La<sub>3</sub>AgO<sub>6</sub> (P2/m, monoclinic), Ag<sub>i</sub> defect by r²SCAN with HSE06 band edges (remark: further charges may be stable) → (+3/+2) defect level above the top of the valence band 0.80 eV, (+3/+2) defect level below the bottom of the conduction band 1.67 eV, (+2/+1) defect level above the top of the valence band 1.23 eV, (+2/+1) defect level below the bottom of the conduction band 1.23 eV, (+1/0) defect level above the top of the valence band 1.57 eV, (+1/0) defect level below the bottom of the conduction band 0.90 eV